Compound; Symmetry; Theory; Result
InGaAl2P4; I-42m; PBEsol; "volume of the unit cell 343.4 Å³; number of formula units Z 2"
Bi2FeAlO6; R3; MACE-MPA-0 (machine-learned potential); "volume of the unit cell (hexagonal axes) 370.6 Å³; number of formula units Z 3"
CaSnSe2; I41/amd; HSE06; "volume of the unit cell 431.8 Å³; number of atoms in the cell 16"
NaLa4MnO8; Cmmm; PBE+U; "volume of the unit cell 400.7 Å³; number of formula units Z 2"
Ba4Cu3MoO12; C2/m; r²SCAN; "volume of the unit cell 529.2 Å³; number of atoms in the cell 40"
γ-MgH2; Pbcn; r²SCAN; "volume of the unit cell (Z = 4) 118.6 Å³; volume per atom 9.880 Å³"
SnSi2Ge3C6; Cm; r²SCAN; "volume of the unit cell (Z = 2) 288.9 Å³; volume per atom 12.04 Å³"
HgUI4; C2/c; r2SCAN+rVV10; volume of the unit cell (24 atoms) 1010 Å³